Simulation summary

According to DFT-r2SCAN, hexagonal ZnSe (zinc selenide) in P63mc, no. 186 has a largest longitudinal e of 0.02 C/m², a largest longitudinal d of 0.2 pC/N, a largest shear d of 0.5 pC/N, a size of hydrostatic d of 0.1 pC/N, a largest longitudinal g of 2.7 mV m/N and a largest thickness coupling k2 of 0.0 %.
At the r²SCAN+rVV10 and r²SCAN level, cubic GaAl3Sb4 in P-43m, no. 215 shows a largest longitudinal e of 0.13 C/m², a largest longitudinal d of 1.6 pC/N, a largest shear d of 2.8 pC/N, a size of hydrostatic d of 0.0 pC/N, a largest longitudinal g of 14.5 mV m/N and a largest thickness coupling k2 of 0.1 %.
At the r²SCAN+rVV10 and r²SCAN level, ThRhSb in F-43m shows a largest longitudinal e of 0.30 C/m², a largest longitudinal d of 4.0 pC/N, a largest shear d of 6.9 pC/N, a size of hydrostatic d of 0.0 pC/N, a largest longitudinal g of 17.6 mV m/N and a largest thickness coupling k2 of 0.2 %.
According to DFT-r2SCAN, hexagonal RbGa3(SeO3)2F6 in P63mc, no. 186 has a largest longitudinal e of 0.22 C/m², a largest longitudinal d of 5.5 pC/N, a largest shear d of 12.3 pC/N, a size of hydrostatic d of 3.8 pC/N, a largest longitudinal g of 76.1 mV m/N and a largest thickness coupling k2 of 1.1 %.
According to DFT-r2SCAN, Y3Sb5O12 in I-43m has a largest longitudinal e of 0.30 C/m², a largest longitudinal d of 3.6 pC/N, a largest shear d of 6.2 pC/N, a size of hydrostatic d of 0.0 pC/N, a largest longitudinal g of 22.1 mV m/N and a largest thickness coupling k2 of 0.4 %.
According to DFT-r2SCAN, tetragonal CuAl3P2Se2 in P-4m2, no. 115 has a largest longitudinal e of 0.03 C/m², a largest longitudinal d of 0.3 pC/N, a largest shear d of 0.8 pC/N, a size of hydrostatic d of 0.0 pC/N, a largest longitudinal g of 3.3 mV m/N and a largest thickness coupling k2 of 0.0 %.
According to DFT-r2SCAN, orthorhombic Ba4Hf3TiO12 in Amm2, no. 38 has a largest longitudinal e of 1.15 C/m², a largest longitudinal d of 4.7 pC/N, a largest shear d of 7.9 pC/N, a size of hydrostatic d of 3.4 pC/N, a largest longitudinal g of 16.5 mV m/N and a largest thickness coupling k2 of 1.7 %.
At the DFT-r2SCAN level, rhombohedral Ti2Ru3As2 in R3m, no. 160 shows a largest longitudinal e of 0.53 C/m², a largest longitudinal d of 2.9 pC/N, a largest shear d of 6.2 pC/N, a size of hydrostatic d of 0.6 pC/N, a largest longitudinal g of 6.2 mV m/N and a largest thickness coupling k2 of 0.2 %.
At the r²SCAN+U and HSE06 level, monoclinic ZnFeSnF6 in C2, no. 5 shows a largest longitudinal e of 1.38 C/m², a largest longitudinal d of 19.4 pC/N, a largest shear d of 40.1 pC/N, a size of hydrostatic d of 14.3 pC/N, a largest longitudinal g of 127 mV m/N and a largest thickness coupling k2 of 15.8 %.
According to r²SCAN+U and HSE06, tetragonal ZnMnWO6 in P42nm, no. 102 has a largest longitudinal e of 0.81 C/m², a largest longitudinal d of 3.1 pC/N, a largest shear d of 6.7 pC/N, a size of hydrostatic d of 2.7 pC/N, a largest longitudinal g of 12.8 mV m/N and a largest thickness coupling k2 of 0.8 %.
At the DFT-r2SCAN level, monoclinic ZnBeSe2 in Cm, no. 8 shows a largest longitudinal e of 0.13 C/m², a largest longitudinal d of 1.2 pC/N, a largest shear d of 2.5 pC/N, a size of hydrostatic d of 0.2 pC/N, a largest longitudinal g of 16.2 mV m/N and a largest thickness coupling k2 of 0.2 %.
According to DFT-r2SCAN, orthorhombic LaMgON in Pca21, no. 29 has a largest longitudinal e of 2.18 C/m², a largest longitudinal d of 25.0 pC/N, a largest shear d of 31.6 pC/N, a size of hydrostatic d of 1.3 pC/N, a largest longitudinal g of 73.8 mV m/N and a largest thickness coupling k2 of 9.4 %.